Within our DFT code (r²SCAN), GaP, doped with 10^17 cm⁻³ Zn, grown at 900 °C with anion share 0 is found to have a log10 of the hole concentration in cm⁻³ of 16.98, an acceptor depth of 0.0431 eV, a log₁₀(solubility/cm⁻³) of 19.31 and a μ − μ_sat of -0.940 eV.

Within VASP (PBEsol with hybrid band edges), beryllium-doped GaAs with a dopant concentration of 10^18.16 cm⁻³, grown at 600 °C and anion share 0.7 is found to have a log10 of the hole concentration in cm⁻³ of 18.16, an acceptor depth of 0.0202 eV, a log10 of the compensating charge density in cm⁻³ of 14.53 and a μ − μ_sat of -0.589 eV.

a crystal of silicon grown at 650 °C with boron impurities at a density of 10^19.55 cm⁻³ was studied in VASP (PBEsol), where its log10 of the hole concentration in cm⁻³ equals 19.55, its acceptor depth equals 0.0263 eV, its log₁₀(solubility/cm⁻³) equals 18.98 and its μ − μ_sat equals 0.130 eV.

tantalum-doped WSe2 with a dopant concentration of 10^20.64 cm⁻³, grown at 900 °C and anion share 0.6 was studied in VASP (PBEsol with hybrid band edges), where its log10 of the hole concentration in cm⁻³ equals 20.64, its acceptor depth equals 0.158 eV and its μ − μ_sat equals -0.0127 eV.

lithium-doped ZnSe with a dopant concentration of 10^18 cm⁻³, grown at 850 °C and anion share 1 was studied in VASP (PBEsol), where its log10 of the hole concentration in cm⁻³ equals 17.96, its log10 of the compensating charge density in cm⁻³ equals 15.04 and its μ − μ_sat equals -0.868 eV.

Within VASP (PBEsol with hybrid band edges), SnSe with 35% SnS, doped with 10^19.86 cm⁻³ Na, grown at 510 °C with anion share 1 is found to have a log10 of the hole concentration in cm⁻³ of 19.86, a log10 of the compensating charge density in cm⁻³ of 15.15, a log₁₀(solubility/cm⁻³) of 20.14 and a μ − μ_sat of -0.107 eV.

Within VASP (PBEsol with hybrid band edges), arsenic-doped ZnTe with a dopant concentration of 10^20.1 cm⁻³, grown at 1000 °C and anion share 0.2 is found to have a log10 of the hole concentration in cm⁻³ of 19.93, an acceptor depth of 0.0495 eV, a log10 of the compensating charge density in cm⁻³ of 19.56 and a μ − μ_sat of 0.239 eV.

Within VASP (PBEsol), 40% ZnSe-alloyed MgSe grown at T = 720 °C and anion share 1 with doping levels of 10^16.12 cm⁻³ (Li) and 10^16 cm⁻³ (Cl) is found to have a log10 of the hole concentration in cm⁻³ of 14.45, a log₁₀(solubility/cm⁻³) of 20.51 and a μ − μ_sat of 0.0123 eV.

Within HSE (25% exact exchange in Si, 33% in Ge) defect energies in mass action, Ge, doped with 10^20.12 cm⁻³ Ga, grown at 600 °C is found to have a log10 of the hole concentration in cm⁻³ of 20.12 and a μ − μ_sat of -0.202 eV.

23% AlAs-alloyed GaAs grown at T = 400 °C and anion share 0.39 with doping levels of 10^18.65 cm⁻³ (Cd) and 10^16.5 cm⁻³ (Se) was studied in VASP (PBEsol with hybrid band edges), where its log10 of the hole concentration in cm⁻³ equals 18.04 and its μ − μ_sat equals 0.582 eV.

Within HSE06 defect energies with mass action, MoS2 with 10% WS2, doped with 10^20.59 cm⁻³ Ta, grown at 1100 °C with anion share 0.7 and 10^−2 bar of hydrogen, annealed at 500 °C (remark: hydrogen from H2 or its compound with the anion, whichever gives it the lower chemical potential) is found to have a log10 of the hole concentration in cm⁻³ of 20.59, a log₁₀(solubility/cm⁻³) of 20.78 and a μ − μ_sat of -0.139 eV.

Within our DFT code (r²SCAN), tantalum-doped WS2 with a dopant concentration of 10^20.35 cm⁻³, grown at 900 °C and anion share 0.85 is found to have a log10 of the hole concentration in cm⁻³ of 20.35 and a μ − μ_sat of -0.214 eV.

Within our DFT code (r²SCAN), zinc-doped GaAs with a dopant concentration of 10^16.7 cm⁻³, grown at 1000 °C and anion share 0.4 is found to have a log10 of the hole concentration in cm⁻³ of 16.74, a log10 of the compensating charge density in cm⁻³ of 12.59, a log₁₀(solubility/cm⁻³) of 20.71 and a μ − μ_sat of -1.71 eV.

zinc-doped GaAs with a dopant concentration of 10^19.3 cm⁻³, grown at 900 °C and anion share 0.7 was studied in VASP (PBEsol with hybrid band edges), where its log10 of the hole concentration in cm⁻³ equals 19.30 and its μ − μ_sat equals -0.475 eV.

SiGe:Ga (45% Ge, N_Ga = 10^15.1 cm⁻³, T_growth = 600 °C) was studied in VASP (PBEsol), where its log10 of the hole concentration in cm⁻³ equals 17.95, its acceptor depth equals 0.0235 eV and its μ − μ_sat equals -1.13 eV.

Within VASP (PBEsol with hybrid band edges), CdTe:As,Cl ([As] = 10^17.5 cm⁻³, [Cl] = 10^17 cm⁻³) grown at 1000 °C with anion share 0.3 is found to have a log10 of the hole concentration in cm⁻³ of 17.14, an acceptor depth of 0.0729 eV, a log₁₀(solubility/cm⁻³) of 19.14 and a μ − μ_sat of -0.582 eV.

Within our DFT code (r²SCAN), Ga-doped 3C-SiC (10^16.5 cm⁻³) grown at 2200 °C with an anion share of 1 is found to have a log10 of the hole concentration in cm⁻³ of 16.46, an acceptor depth of 0.123 eV and a μ − μ_sat of -1.89 eV.

aluminum-doped 4H-SiC with a doping concentration of 10^17.8 cm⁻³, annealed at 1200 °C after growth at 2200 °C, an anion share of 1 and a hydrogen pressure of 10^−1 bar was studied in VASP (PBEsol with hybrid band edges) (remark: hydrogen from H2 or its compound with the anion, whichever gives it the lower chemical potential), where its log10 of the hole concentration in cm⁻³ equals 15.71, its log10 of the compensating charge density in cm⁻³ equals 15.05 and its μ − μ_sat equals -1.85 eV.

4H-SiC, doped with 10^20.2 cm⁻³ Al, grown at 2200 °C with anion share 1 was studied in VASP (PBEsol), where its log10 of the hole concentration in cm⁻³ equals 19.77, its acceptor depth equals 0.160 eV, its log₁₀(solubility/cm⁻³) equals 20.70 and its μ − μ_sat equals -0.512 eV.

Within VASP (PBEsol with hybrid band edges), lithium-doped CuBr with a dopant concentration of 10^16 cm⁻³, grown at 350 °C and anion share 0.69 is found to have a log10 of the hole concentration in cm⁻³ of 16.04, an acceptor depth of 0.238 eV and a μ − μ_sat of -0.751 eV.

phosphorus-doped CdTe with a dopant concentration of 10^16.9 cm⁻³, grown at 650 °C and anion share 1 was studied in VASP (PBEsol), where its log10 of the hole concentration in cm⁻³ equals 17.54, its acceptor depth equals 0.0498 eV, its log10 of the compensating charge density in cm⁻³ equals 12.53 and its μ − μ_sat equals 0.0376 eV.

Within HSE06 defect energies with mass action, tantalum-doped MoS2 with a dopant concentration of 10^16.65 cm⁻³, grown at 400 °C and anion share 1 is found to have a log10 of the hole concentration in cm⁻³ of 16.19, a log₁₀(solubility/cm⁻³) of 20.25 and a μ − μ_sat of -0.839 eV.

a crystal of silicon grown at 950 °C with gallium impurities at a density of 10^19.3 cm⁻³ was studied in our DFT code (r²SCAN), where its log10 of the hole concentration in cm⁻³ equals 19.30, its acceptor depth equals 0.0398 eV, its log₁₀(solubility/cm⁻³) equals 20.18 and its μ − μ_sat equals -0.353 eV.

Within our DFT code (r²SCAN), magnesium-doped GaSb with a dopant concentration of 10^20.45 cm⁻³, grown at 700 °C and anion share 0.75 is found to have a log10 of the hole concentration in cm⁻³ of 20.44, a log₁₀(solubility/cm⁻³) of 20.07 and a μ − μ_sat of 0.233 eV.

CuGaSe2 with 10^19 magnesium dopant atoms per cubic centimetre, synthesized at 850 °C with the anion share set to 1 and the copper share to 1 was studied in VASP (PBEsol with hybrid band edges), where its log10 of the hole concentration in cm⁻³ equals 18.37 and its log10 of the compensating charge density in cm⁻³ equals 20.37.

GaSe, doped with 10^18.5 cm⁻³ Cd, grown at 900 °C with anion share 1 was studied in HSE06 defect energies in mass action, where its log10 of the hole concentration in cm⁻³ equals 16.51.

GaSb doped to 10^19.3 cm⁻³ with zinc, grown at 700 °C in 10^−1 bar of hydrogen with the anion chemical potential a fraction 0.85 of the way from the anion-poor to the anion-rich limit, and subsequently annealed at 400 °C was studied in VASP (PBEsol with hybrid band edges), where its log10 of the hole concentration in cm⁻³ equals 19.30, its log₁₀(solubility/cm⁻³) equals 20.46 and its μ − μ_sat equals -0.591 eV.

Within VASP (PBEsol with hybrid band edges), zinc-doped CuI with a dopant concentration of 10^15 cm⁻³, grown at 200 °C and anion share 0.85 is found to have a log10 of the hole concentration in cm⁻³ of 18.79, an acceptor depth of 0.150 eV and a log10 of the compensating charge density in cm⁻³ of 16.29.

MoS2, doped with 10^18.5 cm⁻³ P and 10^16.6 cm⁻³ O, grown at 1100 °C with anion share 0.65 and 10^−4 bar of hydrogen, annealed at 600 °C was studied in our DFT code (r²SCAN) (remark: hydrogen from H2 or its compound with the anion, whichever gives it the lower chemical potential), where its log10 of the hole concentration in cm⁻³ equals 17.95, its acceptor depth equals 0.109 eV and its μ − μ_sat equals -0.216 eV.

Within VASP (PBEsol), GaAs, doped with 10^19.3 cm⁻³ Cd and 10^18.1 cm⁻³ N, grown at 720 °C with anion share 0 and 10^−1 bar of hydrogen, annealed at 550 °C is found to have a log10 of the hole concentration in cm⁻³ of 19.30, a log10 of the compensating charge density in cm⁻³ of 12.72 and a μ − μ_sat of 0.675 eV.

a crystal of silicon grown at 1000 °C with boron impurities at a density of 10^18.15 cm⁻³ was studied in VASP (PBEsol), where its log10 of the hole concentration in cm⁻³ equals 18.12, its log₁₀(solubility/cm⁻³) equals 19.91 and its μ − μ_sat equals -0.530 eV.

sodium-doped SnS with a dopant concentration of 10^19 cm⁻³, grown at 350 °C and anion share 1 was studied in VASP (PBEsol with hybrid band edges), where its log10 of the hole concentration in cm⁻³ equals 19.02, its acceptor depth equals 0.00140 eV and its μ − μ_sat equals -0.236 eV.